Simulation summary

Pb2TiCrO6 (space group P4/mmm)
functional: SCAN
remark: another spin order may be lower
magnetic moment per formula unit: 2.0 μB

BaLu2O4 (space group Cmcm)
functional: DFT (r2SCAN)
net magnetic moment: 0.00 μB/formula unit

TiFe2Al (space group Fm-3m)
functional: DFT (PBEsol)
total magnetic moment per formula unit: 0.91 μB

Ba2LuO5 (space group P2)
functional: DFT (r2SCAN)
remark: the magnetic order is undecided
net moment: 0.50 μB/formula unit

Ta10Sb5As2I (space group Pm)
functional: r²SCAN+rVV10
magnetic moment: 0.00 μB/formula unit

Ru2NiCo (space group R-3m)
functional: DFT (LDA)
remark: another spin order may be lower
total magnetic moment per formula unit: 0.70 μB

GdCuHg22Cd8S32 (space group P-42m)
functional: r²SCAN+rVV10
remark: the magnetic order is undecided
net magnetic moment: 7.00 μB per formula unit

monoclinic CrCl3
functional: vdW-DF2
magnetic moment: 3.0 μB/formula unit

RbVSe2 (space group I-4m2)
functional: WC
remark: another spin order may be lower
magnetic moment per formula unit: 2.0 μB

Li2VS2 (space group P-3m1)
functional: DFT (r2SCAN)
total spin moment per formula unit: 0.00 μB

Sc4N (space group C2/c)
functional: r²SCAN+rVV10
total spin moment: 0.00 μB per formula unit

CdNi2P2O8 (space group Fddd)
functional: DFT (r2SCAN)
magnetic moment per formula unit: 0.00 μB

Bi4IrO9 (space group R3)
functional: DFT (r2SCAN)
remark: the magnetic order is undecided
total spin moment: 0.00 μB per formula unit

Zr3Fe8Cu (space group R3m)
functional: DFT (r2SCAN)
total magnetic moment per formula unit: 15.39 μB

trirutile CoSb2O6
functional: DFT (PBE)
remark: in its own antiferromagnetic order
total magnetic moment per formula unit: 0.00 μB

FeCo2Ga3 (space group P4/mmm)
functional: DFT (LDA)
magnetic moment: 0.00 μB/formula unit